Mn₃P in I4̄ | r2SCAN | density 6.20 g/cm³ | energy above competing phases 24 meV/atom | cohesive energy 3.66 eV/atom | states at Fermi level 0.60 per eV per atom [experiment: density = 6.698 g/cm³ (X-ray)]
Ga₄NAs₂P in R3m | r2SCAN | density 5.126 g/cm³ | mean distance to the nearest neighbour 2.238 Å | lattice constant a 3.786 Å | lattice constant c 37.09 Å | mean distance from the Ga site to its first shell of neighbours 2.308 Å
a-Hf₀.₅₉Al₀.₃₆Zr₀.₀₅O₁.₈₂ | r2SCAN+rVV10 (remark: a learned potential made the glass) | density 7.46 g/cm³
La₂AlSb₄ in P4̄m2 | r2SCAN+rVV10 | density 6.40 g/cm³ | energy above competing phases 31 meV/atom | cohesive energy 4.26 eV/atom | states at Fermi level 0.26 per eV per atom
a-Ge₀.₃₂Te₀.₂₈Sb₀.₂₆Se₀.₁₄ | r2SCAN+rVV10 (remark: a learned potential made the glass) | density 5.54 g/cm³
a-S₀.₅₃As₀.₃₆Sb₀.₁₁ | a learned potential | density 3.410 g/cm³ | number density 35.804 atoms/nm³ | mean coordination 2.482
Li₄CaTeI₄ in C2/m | r2SCAN | density 3.46 g/cm³ | energy above competing phases 70 meV/atom | cohesive energy 3.00 eV/atom
DyAuAl in Pnma | r2SCAN | density 10.40 g/cm³ | energy above competing phases -52 meV/atom | states at Fermi level 0.50 per eV per atom
a-Fe₀.₇₅B₀.₁₉Al₀.₀₆ | r2SCAN (remark: a learned potential made the glass) | density 7.004 g/cm³ | mean coordination 12.135 | mean bond length 2.486 Å | formation energy 0.009 eV/atom
Zn₁₃Ga₃ in Amm2 | r2SCAN (remark: elastically unstable) | density 6.39 g/cm³
Fe₅Pd in P3̄m1 | r2SCAN | density 8.53 g/cm³ | energy above competing phases 35 meV/atom | cohesive energy 4.58 eV/atom | states at Fermi level 0.40 per eV per atom
amorphous Ge50Sn15S35 | r2SCAN+rVV10 (remark: a learned potential made the glass) | density 4.55 g/cm³
Sb₂Se₂S in Pnma | r2SCAN+rVV10 | density 5.30 g/cm³ | energy above competing phases 0 meV/atom | cohesive energy 3.11 eV/atom
orthorhombic CaGe₂O₅ | r2SCAN | density 5.08 g/cm³ | energy above competing phases -12 meV/atom | cohesive energy 5.29 eV/atom [experiment: CaGe2O5 (phase not stated): density = 4.86 g/cm³]
Tl₃In₃Ga₂C₆ in Pm | r2SCAN | density 8.094 g/cm³ | mean distance to the nearest neighbour 2.146 Å | lattice constant a 6.744 Å | lattice constant b 3.667 Å | lattice constant c 10.01 Å | β of the conventional cell 104.3 °
Cs₆ZrTeF₈ in Fm3̄m | r2SCAN+rVV10 | density 4.61 g/cm³ | energy above competing phases 26 meV/atom | cohesive energy 4.32 eV/atom
NaSc₂ZrO₂N₂ in R3̄m | r2SCAN+rVV10 | density 4.72 g/cm³ | energy above competing phases 16 meV/atom | cohesive energy 6.51 eV/atom | states at Fermi level 0.12 per eV per atom
Hf₃V₄O₁₆ in P1̄, non-spin-polarized | r2SCAN+U | density 6.50 g/cm³
TiNbCrMnNi in Cm | r2SCAN | density 7.17 g/cm³ | energy above competing phases 82 meV/atom | cohesive energy 4.59 eV/atom | states at Fermi level 0.75 per eV per atom
V₁₂AlGe₃ in Pmmm | r2SCAN | density 6.59 g/cm³
K₂Ga₄O₇ in P2₁/c | r2SCAN+rVV10 | density 4.39 g/cm³ | energy above competing phases 81 meV/atom | cohesive energy 4.66 eV/atom
TaCo in Pm3̄m | r2SCAN | density 13.75 g/cm³ | cohesive energy 6.55 eV/atom | states at Fermi level 0.279 per eV per atom
BiNb2O6 in C2/m | r2SCAN | density 6.37 g/cm³ | energy above competing phases 115 meV/atom | cohesive energy 5.98 eV/atom | states at Fermi level 0.13 per eV per atom
a-Ta₀.₇₇Ga₀.₁₄Si₀.₀₉O₂.₃₁ | r2SCAN+rVV10 (remark: a learned potential made the glass) | density 6.644 g/cm³ | Young's modulus 88.835 GPa | mean coordination of the cations 5.303 | mean bond length 1.922 Å | formation energy -2.894 eV/atom